We ran DFT-r2SCAN on La6NiCu2Ge3(001) surface (P21/m) (remark: on (001), next to La and Ni) and found that its DFT-r2SCAN reaction barrier for N2 dissociation from the adsorbed molecular precursor is 1.49 eV, its r2SCAN transition-state energy for N2 dissociation is -1.570 eV and its DFT-r2SCAN energy of side-by-side N2 dissociation products is -2.82 eV.